DFT results

We ran r2SCAN+rVV10 with HSE06 band edges on the Pc Ag2ZnSiS4(010)/C2/c BiVO4(11-1) heterojunction and found that its valence offset (film less substrate) is 0.995 eV and its conduction offset (film less substrate) is 0.836 eV.

When Fm-3m GeTe(100) on F-43m AlP(110) is calculated with r2SCAN+rVV10 with HSE06 band edges, the valence offset (film less substrate) is 1.58 eV and the conduction offset (film less substrate) is -0.40 eV.

When the C2/c LuNbO4(22-1)/Pmn2_1 Ag3AsS4(010) heterojunction is calculated with r2SCAN+rVV10 with HSE06 band edges, the valence offset (film less substrate) is -1.94 eV and the conduction offset (film less substrate) is 1.67 eV.

We ran r2SCAN+rVV10 with HSE06 band edges on F-43m BeS(100) on Fm-3m SrS(100) and found that its valence offset (film less substrate) is 0.72 eV and its conduction offset (film less substrate) is 1.38 eV.

We ran r2SCAN+rVV10 with HSE06 band edges on the I4/mmm Sr2ZnN2(110)/P-62m SrAs(10-10) heterojunction and found that its valence offset (film less substrate) is -0.888 eV and its conduction offset (film less substrate) is 0.161 eV.

When P21/m HfSe3(001) on I-42m Ag2BaGeS4(110) is calculated with r2SCAN+rVV10 with HSE06 band edges, the valence offset (film less substrate) is 0.14 eV and the conduction offset (film less substrate) is -0.65 eV.

We ran r2SCAN+rVV10 with HSE06 band edges on the Pc Ag2ZnSiS4(010)/P6_3/m Si3N4(0001) heterojunction and found that its valence offset (film less substrate) is 0.23 eV and its conduction offset (film less substrate) is -2.58 eV.

When the Pnma Sr3SiO(010)/P-1 HfZrO4(001) [baddeleyite (001)] heterojunction, fit 2 is calculated with r2SCAN+rVV10 with HSE06 band edges, the valence offset (film less substrate) is 4.53 eV and the conduction offset (film less substrate) is -0.159 eV.

We ran r2SCAN+rVV10 with HSE06 band edges on the F-43m BeSe(110)/Pnma MoO3(100) heterojunction and found that its valence offset (film less substrate) is 2.69 eV and its conduction offset (film less substrate) is 2.82 eV.

We ran HSE06 hybrid DFT on the F-43m GaN(110)/F-43m GaAs(110) heterojunction (remark: this method missed its lab check) and found that its valence offset (film less substrate) is -1.64 eV and its conduction offset (film less substrate) is 0.04 eV. In experiments on the interface of GaAs with GaN (cubic), the valence band offset is 1.84 eV (GaAs's edge is the higher, XPS) and the conduction band offset is 0.9 eV (GaN's edge is the higher, film, approximate, from thermionic fit to SIS diode data, temperature-dependent I-V).

When I4/mmm La2O2Te(102) on P-3m1 La2O2Se(01-11) is calculated with r2SCAN+rVV10 with HSE06 band edges, the valence offset (film less substrate) is 1.18 eV and the conduction offset (film less substrate) is 0.53 eV.

We ran HSE06 hybrid DFT on I-42d CuAlTe2(110) on F-43m InP(110) and found that its valence offset (film less substrate) is 0.52 eV.

We ran r2SCAN+rVV10 with dielectric-dependent hybrid r2SCAN band edges on the F-43m GaAs(100)/P-4m2 Ga2AsP(001) [zincblende (100)] heterojunction, fit 4 (remark: not checked against measurements) and found that its valence offset (film less substrate) is 0.18 eV and its conduction offset (film less substrate) is -0.32 eV.

We ran r2SCAN+rVV10 with HSE06 band edges on the Fm-3m CaO(100)/P4_2/mnm MgTa2O6(100) heterojunction and found that its valence offset (film less substrate) is 3.61 eV and its conduction offset (film less substrate) is 4.48 eV.

We ran r2SCAN+rVV10 with HSE06 band edges on the P2_1/c XeF4(10-2)/R-3m CdCN2(11-20) heterojunction and found that its valence offset (film less substrate) is -2.82 eV and its conduction offset (film less substrate) is -1.77 eV.

When the P3_121 BeF2(10-11)/F-43m CdTe(110) heterojunction is calculated with r2SCAN+rVV10 with HSE06 band edges, the valence offset (film less substrate) is -5.83 eV and the conduction offset (film less substrate) is 3.94 eV.

We ran r2SCAN+rVV10 with HSE06 band edges on the R3m BaTiO3(11-20)/Pmc2_1 ScAlN2(110) [wurtzite (10-10)] heterojunction and found that its valence offset (film less substrate) is -1.89 eV and its conduction offset (film less substrate) is -2.44 eV.

When the Pnnm InS(010)/R-3m KPrTe2(0001) heterojunction is calculated with r2SCAN+rVV10 with HSE06 band edges (remark: 4f levels left out), the valence offset (film less substrate) is -2.14 eV and the conduction offset (film less substrate) is -1.85 eV.

We ran r2SCAN+rVV10 with HSE06 band edges on the I-42m Cu2CdGeSe4(001)/P4/nmm LaOF(001) heterojunction and found that its valence offset (film less substrate) is 2.36 eV and its conduction offset (film less substrate) is -3.21 eV.

We ran r2SCAN+rVV10 with HSE06 band edges on the P2/c ZnWO4(010)/R-3m GaGeTe(0001) heterojunction and found that its valence offset (film less substrate) is -3.65 eV and its conduction offset (film less substrate) is -0.103 eV.

We ran r2SCAN+rVV10 with HSE06 band edges on P21/m V2O5(001) on R-3m GeSb2Te4(0001) and found that its valence offset (film less substrate) is -2.68 eV.

When P63/mmc WS2(0001) on P42/mnm TiO2(101) is calculated with r2SCAN+rVV10 with HSE06 band edges, the valence offset (film less substrate) is 1.98 eV and the conduction offset (film less substrate) is 0.11 eV.

We ran r2SCAN+rVV10 on the I-42d ZnSnP2(110)/P-4m2 AlInAs2(100) [zincblende (110)] heterojunction (remark: not checked against measurements) and found that its valence offset (film less substrate) is -0.11 eV and its conduction offset (film less substrate) is 0.04 eV.

When the R-3 CaPdF6(01-12)/P-43m Cu3TaSe4(110) heterojunction is calculated with r2SCAN+rVV10 with HSE06 band edges, the valence offset (film less substrate) is -3.11 eV and the conduction offset (film less substrate) is -1.07 eV.

When the P-3m1 ZrS2(0001)/Pnma CuSbS2(001) heterojunction is calculated with r2SCAN+rVV10 with HSE06 band edges, the valence offset (film less substrate) is -0.54 eV and the conduction offset (film less substrate) is -0.51 eV.

We ran r2SCAN+rVV10 with HSE06 band edges on the P-4m2 HgCdTe2(100) [zincblende (110)]/P4_2/nmc ZrO2(101) heterojunction, fit 3 and found that its valence offset (film less substrate) is 3.24 eV and its conduction offset (film less substrate) is -2.02 eV.

When P21/c ZrO2(11-1) on P2/c ZnWO4(111), fit 2 is calculated with r2SCAN+rVV10 with HSE06 band edges, the valence offset (film less substrate) is 0.800 eV and the conduction offset (film less substrate) is 1.65 eV.

When the R3m InSe(0001)/R-3 La4Ti3O12(01-12) heterojunction is calculated with r2SCAN+rVV10 with HSE06 band edges, the valence offset (film less substrate) is 0.0325 eV and the conduction offset (film less substrate) is -3.34 eV.

We ran r2SCAN+rVV10 with HSE06 band edges on Pbca PdSe2(001) on Pa-3 RuS2(100) and found that its valence offset (film less substrate) is 1.27 eV.

We ran r2SCAN+rVV10 with HSE06 band edges on I41/amd BaCu2O2(100) on Pnna BiNbO4(010) and found that its valence offset (film less substrate) is 1.41 eV and its conduction offset (film less substrate) is -0.151 eV.

When the R3m BaTiO3(11-20)/F-43m InP(110) heterojunction is calculated with r2SCAN+rVV10 with HSE06 band edges, the valence offset (film less substrate) is -3.19 eV and the conduction offset (film less substrate) is -0.90 eV.

We ran r2SCAN+rVV10 with HSE06 band edges on the P-4m2 Si3Ge(112) [diamond structure (110)]/P-4m2 Ga2AsP(112) [zincblende (110)] heterojunction (remark: not checked against measurements) and found that its valence offset (film less substrate) is 0.26 eV and its conduction offset (film less substrate) is -0.68 eV.